* tungsten, isolated Co impurity: r2SCAN meta-GGA (remark: it replaces W) solution enthalpy referenced to the pure solute element 1.05 eV, ΔH_sol at saturation 1.05 eV, misfit volume ΔV -3.4 Å³ per solute atom, impurity moment μ_imp 2.0 μ_B
* Cd₃Er in Cmcm, isolated Si impurity: r2SCAN meta-GGA (remark: it replaces Cd; with a chemical potential of -0.17 eV for the replaced atom) solution enthalpy referenced to the pure solute element 0.03 eV
* full-Heusler AlFeCo₂, isolated As impurity: r2SCAN meta-GGA (remark: it replaces Al; with a chemical potential of -1.12 eV for the replaced atom) solution enthalpy referenced to the pure solute element -0.55 eV
* A7 antimony, isolated Sc impurity: r2SCAN+rVV10 (remark: it replaces Sb) solution enthalpy referenced to the pure solute element -0.80 eV, ΔH_sol at saturation 1.46 eV, misfit volume ΔV -10.3 Å³ per solute atom
* rock salt hafnium nitride in Fm3̄m, isolated W impurity: r2SCAN meta-GGA (remark: it replaces Hf; with a chemical potential of -1.16 eV for the replaced atom) solution enthalpy referenced to the pure solute element 2.55 eV
* orthorhombic SnAg₃, isolated Ge impurity: r2SCAN meta-GGA (remark: it replaces Sn; with a chemical potential of 0.0 eV for the replaced atom) solution enthalpy referenced to the pure solute element 0.49 eV
* Cu₇Mn in Fm3̄m, isolated S impurity: r2SCAN meta-GGA (remark: it replaces Mn; with a chemical potential of -0.18 eV for the replaced atom) solution enthalpy referenced to the pure solute element 0.03 eV
* Pd₅MgP in P4/mmm, isolated Si impurity: r2SCAN meta-GGA (remark: it replaces P; with a chemical potential of -2.25 eV for the replaced atom) solution enthalpy referenced to the pure solute element -2.22 eV
* tetragonal WSi2 in I4/mmm, dilute Rh solute: r2SCAN meta-GGA (remark: it replaces W; with a chemical potential of -0.94 eV for the replaced atom) solution enthalpy referenced to the pure solute element -0.02 eV
* copper germanium sulfide in Imm2, dilute N_S center: r2SCAN meta-GGA (remark: with a chemical potential of -0.6 eV for the replaced atom) solution enthalpy referenced to the pure solute element 0.93 eV
* 1T-titanium diselenide, isolated Nb impurity: r2SCAN+rVV10 (remark: it replaces Ti; with a chemical potential of -3.91 eV for the replaced atom) solution enthalpy referenced to the pure solute element -2.82 eV
* ZnCaGe in P6₃/mmc, dilute B_Ge center: r2SCAN meta-GGA (remark: with a chemical potential of -1.14 eV for the replaced atom) solution enthalpy referenced to the pure solute element 0.82 eV
* dicobalt boride in I4/mcm, isolated Pt impurity: r2SCAN meta-GGA (remark: it replaces Co; with a chemical potential of 0.0 eV for the replaced atom) solution enthalpy referenced to the pure solute element 0.66 eV
* Heusler GaPd₂Sc, isolated Nb impurity: r2SCAN meta-GGA (remark: it replaces Sc; with a chemical potential of -1.38 eV for the replaced atom) solution enthalpy referenced to the pure solute element 0.51 eV
* NbMn2 in P63/mmc, dilute W solute: r2SCAN meta-GGA (remark: it replaces Mn; with a chemical potential of -0.08 eV for the replaced atom) solution enthalpy referenced to the pure solute element 0.27 eV